Compound; Space group; System; Theory; Result
ZnS (110) (F-43m) covered by Y₂GeO₅ (20-1) (C2/c); -; -; r²SCAN+rVV10 with HSE06 band edges; "Ev(film) - Ev(substrate) -1.47 eV; Ec(film) - Ec(substrate) 0.992 eV"
diamond-cubic Ge; -; Bi–Ga defect pair (Bi_{Ge}–Ga_{Ge}); HSE06 hybrid DFT; μ_spin(q = 0) 0 μ_B
tetragonal Na₂TiWO₆; P4mm; -; r2SCAN meta-GGA; calculated Eg^dir (with SOC) 1.94 eV
hexagonal Ba₃AlN₃; P6₃/m; -; r2SCAN meta-GGA; energy offset between the first and second valence bands 0.00 eV